Within r²SCAN, LiTiIrSi in #216 (temperature: 300) is found to have a largest eigenvalue of κ_lat (r2SCAN, phonon BTE, T = 300 K) of 20.37 W/(m·K), an average lattice thermal conductivity κL at room temperature without isotope scattering (Boltzmann transport equation, r2SCAN) of 21.23 W/(m·K), a proportion of heat-carrying phonon scattering due to four-phonon interactions in an r2SCAN BTE calculation at room temperature of 4.0 %, a r2SCAN BTE mean free path Λ50 at 50% thermal conductivity accumulation at room temperature of 88.8 nm, an a-axis lattice thermal conductivity at room temperature (r2SCAN, phonon BTE) of 20.37 W/(m·K) and a lattice thermal cond. κ_latt ∥ b (T = 300 K, r2SCAN, Boltzmann eq.) of 20.37 W/(m·K).

CsNa2Sn3Sb3 in #156 (temperature: 300) was studied in r2SCAN+rVV10, where its largest eigenvalue of κ_lat (r2SCAN, phonon BTE, T = 300 K) equals 1.21 W/(m·K), its average lattice thermal conductivity κL at room temperature without isotope scattering (Boltzmann transport equation, r2SCAN) equals 1.00 W/(m·K), its proportion of heat-carrying phonon scattering due to four-phonon interactions in an r2SCAN BTE calculation at room temperature equals 14.5 %, its r2SCAN BTE mean free path Λ50 at 50% thermal conductivity accumulation at room temperature equals 13.0 nm, its a-axis lattice thermal conductivity at room temperature (r2SCAN, phonon BTE) equals 1.21 W/(m·K) and its lattice thermal cond. κ_latt ∥ b (T = 300 K, r2SCAN, Boltzmann eq.) equals 1.21 W/(m·K).

Within r²SCAN, zinc-blende CdSe in F-43m (temperature: 300, grain: 20) is found to have a largest eigenvalue of κ_lat (r2SCAN, phonon BTE, T = 300 K) of 8.21 W/(m·K), an average lattice thermal conductivity κL at room temperature without isotope scattering (Boltzmann transport equation, r2SCAN) of 8.44 W/(m·K), a proportion of heat-carrying phonon scattering due to four-phonon interactions in an r2SCAN BTE calculation at room temperature of 37.2 %, a r2SCAN BTE mean free path Λ50 at 50% thermal conductivity accumulation at room temperature of 191.4 nm, an a-axis lattice thermal conductivity at room temperature (r2SCAN, phonon BTE) of 8.21 W/(m·K) and a lattice thermal cond. κ_latt ∥ b (T = 300 K, r2SCAN, Boltzmann eq.) of 8.21 W/(m·K). Measurements on CdSe (hexagonal, point group 6mm, P63mc) find a thermal conductivity of 6.2 W/(m K) (single crystal, in the basal plane, 293 K).

CaPtSn2O6 in #65 (temperature: 300) was studied in r²SCAN (remark: without scattering by electrons), where its largest eigenvalue of κ_lat (r2SCAN, phonon BTE, T = 300 K) equals 20.42 W/(m·K), its average lattice thermal conductivity κL at room temperature without isotope scattering (Boltzmann transport equation, r2SCAN) equals 19.18 W/(m·K), its a-axis lattice thermal conductivity at room temperature (r2SCAN, phonon BTE) equals 20.42 W/(m·K), its lattice thermal cond. κ_latt ∥ b (T = 300 K, r2SCAN, Boltzmann eq.) equals 15.87 W/(m·K) and its κL,c(300 K) from DFT (r2SCAN) + phonon BTE equals 20.35 W/(m·K).

Within r²SCAN, Cu2ZnIn2S5 in #20 (temperature: 300) is found to have a largest eigenvalue of κ_lat (r2SCAN, phonon BTE, T = 300 K) of 7.76 W/(m·K), an average lattice thermal conductivity κL at room temperature without isotope scattering (Boltzmann transport equation, r2SCAN) of 7.40 W/(m·K), a proportion of heat-carrying phonon scattering due to four-phonon interactions in an r2SCAN BTE calculation at room temperature of 16.8 %, a r2SCAN BTE mean free path Λ50 at 50% thermal conductivity accumulation at room temperature of 180.6 nm, an a-axis lattice thermal conductivity at room temperature (r2SCAN, phonon BTE) of 6.90 W/(m·K) and a lattice thermal cond. κ_latt ∥ b (T = 300 K, r2SCAN, Boltzmann eq.) of 7.76 W/(m·K).

Within r2SCAN+rVV10, Te2S in C2 (temperature: 300) is found to have a largest eigenvalue of κ_lat (r2SCAN, phonon BTE, T = 300 K) of 3.41 W/(m·K), an average lattice thermal conductivity κL at room temperature without isotope scattering (Boltzmann transport equation, r2SCAN) of 2.23 W/(m·K), a proportion of heat-carrying phonon scattering due to four-phonon interactions in an r2SCAN BTE calculation at room temperature of 10.3 %, a r2SCAN BTE mean free path Λ50 at 50% thermal conductivity accumulation at room temperature of 19.4 nm, an a-axis lattice thermal conductivity at room temperature (r2SCAN, phonon BTE) of 2.01 W/(m·K) and a lattice thermal cond. κ_latt ∥ b (T = 300 K, r2SCAN, Boltzmann eq.) of 1.20 W/(m·K).

Within r²SCAN, Mg4ZnSe5 in Cmc21 (temperature: 300) is found to have a largest eigenvalue of κ_lat (r2SCAN, phonon BTE, T = 300 K) of 13.96 W/(m·K), an average lattice thermal conductivity κL at room temperature without isotope scattering (Boltzmann transport equation, r2SCAN) of 12.68 W/(m·K), a proportion of heat-carrying phonon scattering due to four-phonon interactions in an r2SCAN BTE calculation at room temperature of 14.6 %, a r2SCAN BTE mean free path Λ50 at 50% thermal conductivity accumulation at room temperature of 122.7 nm, an a-axis lattice thermal conductivity at room temperature (r2SCAN, phonon BTE) of 10.33 W/(m·K) and a lattice thermal cond. κ_latt ∥ b (T = 300 K, r2SCAN, Boltzmann eq.) of 11.79 W/(m·K).

LiBe2GaSe4 in Pmn21 was studied in r2SCAN+rVV10, where its largest eigenvalue of κ_lat (r2SCAN, phonon BTE, T = 300 K) equals 15.82 W/(m·K).

trirutile Al2TeO6 (temperature: 300) was studied in r²SCAN, where its largest eigenvalue of κ_lat (r2SCAN, phonon BTE, T = 300 K) equals 36.02 W/(m·K), its average lattice thermal conductivity κL at room temperature without isotope scattering (Boltzmann transport equation, r2SCAN) equals 33.92 W/(m·K), its proportion of heat-carrying phonon scattering due to four-phonon interactions in an r2SCAN BTE calculation at room temperature equals 1.7 %, its r2SCAN BTE mean free path Λ50 at 50% thermal conductivity accumulation at room temperature equals 97.2 nm, its a-axis lattice thermal conductivity at room temperature (r2SCAN, phonon BTE) equals 31.03 W/(m·K) and its lattice thermal cond. κ_latt ∥ b (T = 300 K, r2SCAN, Boltzmann eq.) equals 31.03 W/(m·K).

Cd2SbAs in Pca21 (temperature: 300) was studied in r2SCAN+rVV10, where its largest eigenvalue of κ_lat (r2SCAN, phonon BTE, T = 300 K) equals 1.11 W/(m·K), its average lattice thermal conductivity κL at room temperature without isotope scattering (Boltzmann transport equation, r2SCAN) equals 0.95 W/(m·K), its proportion of heat-carrying phonon scattering due to four-phonon interactions in an r2SCAN BTE calculation at room temperature equals 17.8 %, its r2SCAN BTE mean free path Λ50 at 50% thermal conductivity accumulation at room temperature equals 43.0 nm, its a-axis lattice thermal conductivity at room temperature (r2SCAN, phonon BTE) equals 0.84 W/(m·K) and its lattice thermal cond. κ_latt ∥ b (T = 300 K, r2SCAN, Boltzmann eq.) equals 0.89 W/(m·K).

Al2AsP in #160 was studied in r²SCAN, where its largest eigenvalue of κ_lat (r2SCAN, phonon BTE, T = 300 K) equals 69.30 W/(m·K) and its lattice thermal conductivity enhancement on isotopic purification at room temperature (r2SCAN) equals 0 %.

Tb2MgTiO6 in #14 was studied in r²SCAN, where its largest eigenvalue of κ_lat (r2SCAN, phonon BTE, T = 300 K) equals 5.62 W/(m·K).

Zn5Se4S in R3m was studied in r2SCAN+rVV10, where its largest eigenvalue of κ_lat (r2SCAN, phonon BTE, T = 300 K) equals 15.99 W/(m·K) and its ΔκL/κL from natural to isotopically pure composition (r2SCAN+vdW, 300 K) equals 4.1 %.

LaBiO4 in #15 was studied in r²SCAN, where its largest eigenvalue of κ_lat (r2SCAN, phonon BTE, T = 300 K) equals 5.42 W/(m·K).

Within r2SCAN+rVV10, Cu2HgGeTe4 in #82 (temperature: 300) (remark: without scattering by electrons) is found to have a largest eigenvalue of κ_lat (r2SCAN, phonon BTE, T = 300 K) of 2.35 W/(m·K), an average lattice thermal conductivity κL at room temperature without isotope scattering (Boltzmann transport equation, r2SCAN) of 2.26 W/(m·K), an a-axis lattice thermal conductivity at room temperature (r2SCAN, phonon BTE) of 2.35 W/(m·K), a lattice thermal cond. κ_latt ∥ b (T = 300 K, r2SCAN, Boltzmann eq.) of 2.35 W/(m·K) and a κL,c(300 K) from DFT (r2SCAN) + phonon BTE of 2.01 W/(m·K).

Mg14CdZnO16 in #123 was studied in r²SCAN, where its largest eigenvalue of κ_lat (r2SCAN, phonon BTE, T = 300 K) equals 16.05 W/(m·K) and its lattice thermal conductivity enhancement on isotopic purification at room temperature (r2SCAN) equals 3.11 %.

ilmenite-type zinc metatitanate in #148 was studied in r²SCAN, where its largest eigenvalue of κ_lat (r2SCAN, phonon BTE, T = 300 K) equals 6.45 W/(m·K) and its κL/κL,bulk for a grain size of 50 nm (r2SCAN, 300 K) equals 59.7 %.

Cd5OS4 in #82 (temperature: 300) was studied in r²SCAN, where its largest eigenvalue of κ_lat (r2SCAN, phonon BTE, T = 300 K) equals 7.13 W/(m·K), its average lattice thermal conductivity κL at room temperature without isotope scattering (Boltzmann transport equation, r2SCAN) equals 6.72 W/(m·K), its proportion of heat-carrying phonon scattering due to four-phonon interactions in an r2SCAN BTE calculation at room temperature equals 22.0 %, its r2SCAN BTE mean free path Λ50 at 50% thermal conductivity accumulation at room temperature equals 117.2 nm, its a-axis lattice thermal conductivity at room temperature (r2SCAN, phonon BTE) equals 7.13 W/(m·K) and its lattice thermal cond. κ_latt ∥ b (T = 300 K, r2SCAN, Boltzmann eq.) equals 7.13 W/(m·K).

AlSi2C2N in P3m1 (temperature: 300, grain: 20) was studied in r2SCAN+rVV10, where its largest eigenvalue of κ_lat (r2SCAN, phonon BTE, T = 300 K) equals 291.24 W/(m·K), its average lattice thermal conductivity κL at room temperature without isotope scattering (Boltzmann transport equation, r2SCAN) equals 281.33 W/(m·K), its proportion of heat-carrying phonon scattering due to four-phonon interactions in an r2SCAN BTE calculation at room temperature equals 1.3 %, its r2SCAN BTE mean free path Λ50 at 50% thermal conductivity accumulation at room temperature equals 251.5 nm, its a-axis lattice thermal conductivity at room temperature (r2SCAN, phonon BTE) equals 291.24 W/(m·K) and its lattice thermal cond. κ_latt ∥ b (T = 300 K, r2SCAN, Boltzmann eq.) equals 291.24 W/(m·K).

Be2SiO4 (beryllium silicate) in #122 (temperature: 300) was studied in r²SCAN, where its largest eigenvalue of κ_lat (r2SCAN, phonon BTE, T = 300 K) equals 85.60 W/(m·K), its average lattice thermal conductivity κL at room temperature without isotope scattering (Boltzmann transport equation, r2SCAN) equals 86.24 W/(m·K), its proportion of heat-carrying phonon scattering due to four-phonon interactions in an r2SCAN BTE calculation at room temperature equals 2.0 %, its r2SCAN BTE mean free path Λ50 at 50% thermal conductivity accumulation at room temperature equals 124.5 nm, its a-axis lattice thermal conductivity at room temperature (r2SCAN, phonon BTE) equals 85.60 W/(m·K) and its lattice thermal cond. κ_latt ∥ b (T = 300 K, r2SCAN, Boltzmann eq.) equals 85.60 W/(m·K).